Simulation summary

tetragonal NiGaRhO4 (nickel gallium rhodium oxide) (No. 91)
functional: r2SCAN+U
unit cell volume: 292.6 Å³
number of formula units Z: 4
volume per atom: 10.45 Å³

monoclinic K3Ac2Te4I (No. 11)
functional: r2SCAN+rVV10
unit cell volume (Z = 2): 971.8 Å³
volume per atom: 48.59 Å³